crystal & symmetry & method & remark & result \\
\hline
Fe2IrPt8 & C2/m, No. 12 & r2SCAN & - & unit cell volume 324.7 Å³; number of formula units Z 2 \\
La6FeCoC8 & P-1, No. 2 & HSE06 & - & unit cell volume 269.6 Å³; number of formula units Z 1 \\
MgGa2GeO6 & R3 & HSE06 & - & unit cell volume (hexagonal axes) 286.8 Å³; number of formula units Z 3 \\
hexagonal delafossite ScCuO2 & - & MACE-MPA-0 (machine-learned potential) & - & unit cell volume (8 atoms) 104.5 Å³ \\
Ru4GePb & P-6 & PET-OMat-S (machine-learned potential) & - & unit cell volume (Z = 3) 293.9 Å³ \\
C6Cl4BrNO & P2_1, No. 4 & LDA & - & unit cell volume (Z = 2) 388.2 Å³; volume per atom 14.93 Å³ \\
YSc4Se5 & Immm, No. 71 & r2SCAN & - & unit cell volume 422.0 Å³; number of atoms in the cell 20 \\
CdZnPbGeO6 & R3, No. 146 & PBEsol & - & unit cell volume (hexagonal axes) 356.0 Å³; number of atoms in the cell 30 \\
SrGaAlTe4 & P4/nbm & MS1 & - & unit cell volume (14 atoms) 475.3 Å³ \\
CsBe4As3 & P4/mmm, No. 123 & HSE06 & - & unit cell volume 149.7 Å³; number of formula units Z 1 \\
wurtz-stannite AgCd2GaS4 & - & r2SCAN-L & - & unit cell volume (Z = 2) 378.7 Å³ \\
CsTlBrF2 & Imm2, No. 44 & PET-MAD-S 1.6 (machine-learned potential) & - & unit cell volume (Z = 4) 555.2 Å³ \\
LaCo2Zn2 & C2/m & r2SCAN & - & unit cell volume 183.8 Å³; number of atoms in the cell 10 \\
Y3SbAsSe & C2, No. 5 & r2SCAN & - & unit cell volume (Z = 2) 314.3 Å³ \\
A7 Sb & - & MACE-MPA-0 (machine-learned potential) & doubtful: it relaxed to a cell whose proportions differ from the given one's by over 8% & unit cell volume (hexagonal axes, 6 atoms) 194.2 Å³ \\
ScInGeAl & P-1, No. 2 & PBEsol & - & unit cell volume 75.40 Å³; number of atoms in the cell 4 \\
Ti3WN6 & R-3m & r2SCAN & - & unit cell volume (hexagonal axes) 379.5 Å³; number of formula units Z 3 \\
rock-salt SrO & - & WC & - & unit cell volume 135.1 Å³; number of formula units Z 4 \\
BaNiCu2 & R-3m, No. 166 & HSE06 & - & unit cell volume (hexagonal axes, Z = 3) 253.3 Å³ \\
ordered InSe0.5S0.5 & P3m1, No. 156 & PET-MAD-S 1.6+D3(BJ) (machine-learned potential) & - & unit cell volume 443.2 Å³; number of atoms in the cell 16; volume per atom 27.70 Å³ \\
Na2PdO6 & R-3, No. 148 & PET-OMat-S (machine-learned potential) & - & unit cell volume (hexagonal axes) 321.2 Å³; number of formula units Z 3 \\
CaBe2Sb2 & C2/m & HSE06 & - & unit cell volume 439.4 Å³; number of atoms in the cell 20 \\
Hf4Zr3Ti3Cu2 & R-3m, No. 166 & SOGGA & - & unit cell volume (hexagonal axes) 677.1 Å³; number of formula units Z 3 \\
MgNi2Se4 & C2/m & r2SCAN+rVV10 & - & unit cell volume (14 atoms) 269.1 Å³ \\
KAgO & P63/mmc & r2SCAN & - & unit cell volume (Z = 2) 111.7 Å³ \\
Ta2ReMoP4 & Pmm2, No. 25 & r2SCAN & - & unit cell volume 119.5 Å³; number of atoms in the cell 8 \\
TaWCo3Cu & R3m, No. 160 & LDA & - & unit cell volume (hexagonal axes) 213.0 Å³; number of formula units Z 3 \\
Mg2Pd4AuTe & R-3m & r2SCAN & - & unit cell volume (hexagonal axes) 401.0 Å³; number of formula units Z 3 \\
CdSiAs2 & Pna2_1, No. 33 & HSEsol & - & unit cell volume (16 atoms) 374.4 Å³; volume per atom 23.40 Å³ \\
bcc W & - & optB88-vdW & - & unit cell volume (2 atoms) 32.18 Å³ \\
BaCa3ZnAg & Imm2 & r2SCAN & - & unit cell volume (Z = 4) 800.7 Å³ \\
B2 IrAl & Pm-3m, No. 221 & revPBE & - & unit cell volume (Z = 1) 27.74 Å³ \\